| compound | symmetry | case | method | Sommerfeld coefficient γ [mJ/(mol K²)] |
|---|---|---|---|---|
| NbSbZr | Pnma | (100) facet, film thickness 7.3 Å | PBEsol+DMFT | 6.756 |
| MgTi2O4 | Cmcm | - | PBEsol+DMFT | 9.107 |